Simulation summary

crystal, space group, case, theory, result
hcp cadmium, #194, -, r2SCAN, "density of states within about 0.2 eV of the Fermi energy 0.205 states/eV per atom; average Fermi velocity 14.98 10⁵ m/s; ħω_p (directional average) 7.958 eV; ab-plane unscreened plasma frequency 7.849 eV; ħω_p,c 8.170 eV; ρ0λ averaged over transport directions 12.47 10⁻¹⁶ Ω m²"
Pb2HfTiO6, Fm-3m, -1.2% uniaxial strain along [110], mBJ, "calculated direct gap Eg,dir 3.221 eV"